Simulation summary

Tl2TaF6 (space group F-43m) by DFT-r2SCAN → conventional cell volume (Z = 8) 2340 Å³
SrRh2Ga9 (space group P6/mmm) by DFT-r2SCAN → conventional cell volume (Z = 1) 221.6 Å³
SnBiSbTe₄ (space group #12) by DFT-r2SCAN → conventional cell volume (Z = 4) 914.1 Å³, volume per atom 32.64 Å³
CsSc₁₃Ti₆S₃₂ (space group #10) by r²SCAN+rVV10 → conventional cell volume 1289 Å³, number of atoms in the cell 52, volume per atom 24.79 Å³
Cd₂Sn₂AsP₃ (space group #5) by PET-MAD-S 1.6 (machine-learned potential) → conventional cell volume (16 atoms) 419.0 Å³
V₁₅Bi (space group #202) by DFT-PBEsol → conventional cell volume 876.8 Å³, number of formula units Z 4
Na₂BaPuCl₈ (space group #10) by r²SCAN+U → conventional cell volume 366.6 Å³, number of formula units Z 1
Fe4Co4Ni5 (space group I4/m) by DFT-PBEsol → conventional cell volume (26 atoms) 277.5 Å³, volume per atom 10.67 Å³